First-principles data

* Rb2NaScF6 (Fm-3m): DFT-LDA unit cell volume 586.0 Å³, number of atoms in the cell 40
* Sr2TiSnO6 (P4/m): PET-OMat-S (machine-learned potential) unit cell volume 130.3 Å³, number of formula units Z 1
* NaBi(CO3)2 (Pmc21): HSE06 hybrid DFT unit cell volume (20 atoms) 243.0 Å³
* KNiO2 (Pbca): r²SCAN+U unit cell volume (Z = 16) 949.8 Å³
* CsPdO6I (P312): r²SCAN+D3(BJ)-ATM unit cell volume (Z = 1) 156.7 Å³
* platinum(IV) sulfide (P-3m1): PBE+D3(BJ) unit cell volume (3 atoms) 51.75 Å³
* tuite (TCP): r²SCANh unit cell volume (hexagonal axes, Z = 3) 441.5 Å³
* ScSb3Te6 (R-3m): HSE06+D3 unit cell volume (hexagonal axes, Z = 6) 1794 Å³
* β-gallia (C2/m): optB88-vdW unit cell volume (20 atoms) 216.9 Å³
* La8Al2Sb2SeS3 (C2/m): MACE-MPA-0 (machine-learned potential) unit cell volume 960.5 Å³, number of formula units Z 2
* V2OCl4 (P-1): r²SCAN+U+rVV10 unit cell volume 286.4 Å³, number of formula units Z 2
* NaSn3OsF3 (R3m): r2SCAN meta-GGA unit cell volume (hexagonal axes, 24 atoms) 421.7 Å³
* Co4Ni2Al9 (R3): GGA-PBEsol unit cell volume (hexagonal axes, Z = 3) 601.8 Å³, volume per atom 13.37 Å³
* CaAuP (P63/mmc): r2SCAN meta-GGA unit cell volume 124.8 Å³, number of formula units Z 2, volume per atom 20.80 Å³
* Mg3Cu2 (P-3m1): r2SCAN meta-GGA unit cell volume (Z = 1) 89.96 Å³, volume per atom 17.99 Å³
* ZnGa4P4S (R3m): HSE06 hybrid DFT unit cell volume (hexagonal axes) 610.9 Å³, number of atoms in the cell 30